Q: What does DFT (r2SCAN) give for LaNiZn (Pnma, no. 62)?
A: The Ni NQCC (absolute value) is 25.3 MHz, the highest-frequency Ni NQR line is 13.0 MHz, the EFG tensor eigenvalue Vzz for Zn is -1.26 ×10²¹ V/m², the Zn-site field-gradient asymmetry parameter is 0.16, the Zn NQCC (absolute value) is 3.72 MHz and the highest-frequency Zn NQR line is 1.11 MHz.